Simulation summary

[r²SCAN+U] CaNiP2O7 in P2_1/c: volume of the conventional unit cell (Z = 4) = 523.6 Å³, volume per atom = 11.90 Å³
[r²SCAN+rVV10] intermetallic Cr2In in I4/mmm: volume of the conventional unit cell (6 atoms) = 85.30 Å³
[MACE-MPA-0 (machine-learned potential)] zinc-blende copper monobromide: volume of the conventional unit cell = 189.8 Å³, number of formula units Z = 4
[SOGGA] MgZn2S2Se in Imm2: volume of the conventional unit cell (12 atoms) = 253.8 Å³
[PET-MAD-S 1.6 (machine-learned potential)] Al2InGaAsSb3 in Amm2: volume of the conventional unit cell = 464.6 Å³, number of formula units Z = 2
[r2SCAN] intermetallic La2MgAl in Fm-3m: volume of the conventional unit cell = 467.8 Å³, number of atoms in the cell = 16, volume per atom = 29.24 Å³
[CHGNet 0.3.0 (machine-learned potential)] manganous sulfate (MnSO4) in Cmcm: volume of the conventional unit cell (24 atoms) = 303.1 Å³
[HSE06] NbNiCuAl in P63mc: volume of the conventional unit cell (Z = 2) = 110.1 Å³
[OFR2] FeIr4 in R-3m: volume of the conventional unit cell (hexagonal axes, Z = 3) = 205.3 Å³, volume per atom = 13.69 Å³
[MACE-MPA-0 (machine-learned potential)] intermetallic NiPt3Pd2Au2 in Fmm2: volume of the conventional unit cell = 503.1 Å³, number of formula units Z = 4
[PBE+U] sodium barium iron oxide NaBa2Fe3O6 in Fmmm: volume of the conventional unit cell = 1500 Å³, number of formula units Z = 8, volume per atom = 15.62 Å³
[PBE] ordered Hf0.5Zr0.5N in C2/m: volume of the conventional unit cell = 380.8 Å³, number of atoms in the cell = 32
[PBEsol] scandium copper arsenide ScCuAs2 in P4/nmm: volume of the conventional unit cell (8 atoms) = 130.6 Å³
[r²SCAN+D4] C18H8N4O2 in C2/m: volume of the conventional unit cell = 617.1 Å³, number of atoms in the cell = 64, volume per atom = 9.642 Å³
[r2SCAN] SmMo2Si2C in P4/mmm: volume of the conventional unit cell = 95.04 Å³, number of formula units Z = 1
[r2SCAN] silver vanadium trioxide (AgVO3) in Im-3: volume of the conventional unit cell (Z = 8) = 414.8 Å³
[r²SCAN+rVV10] C10H14N3O8P in P-1: volume of the conventional unit cell = 670.3 Å³, number of atoms in the cell = 72
[r²SCAN+D3(BJ)] magnesium cadmium tin sulfide MgCdSnS3 in P3m1: volume of the conventional unit cell = 123.3 Å³, number of atoms in the cell = 6
[HSE06+D3] perovskite europium manganite: volume of the conventional unit cell = 228.4 Å³, number of atoms in the cell = 20, volume per atom = 11.42 Å³
[HSE06] tantalum germanide Ta2Ge in I4/mmm: volume of the conventional unit cell (6 atoms) = 101.7 Å³
[r²SCAN+D3(BJ)] zinc telluride (ZnTe): volume of the conventional unit cell = 222.5 Å³, number of formula units Z = 4
[r2SCAN] intermetallic PtAuBi in F-43m: volume of the conventional unit cell (12 atoms) = 271.2 Å³
[PET-OMat-S (machine-learned potential)] manganese hafnium zirconium sulfide Mn2HfZr2S8 in C2/m: volume of the conventional unit cell (26 atoms) = 563.7 Å³, volume per atom = 21.68 Å³
[r²SCAN+U] calcium silver oxide CaAg2O4 in I4_1/a: volume of the conventional unit cell (28 atoms) = 354.8 Å³